Compound, Method, Remark, Effective work function (EWF) [eV]
Ni3Si on an a-ZrO2 substrate, r²SCAN, a learned potential made the glass; this method failed a lab check: effective work function on HfO₂, 4.417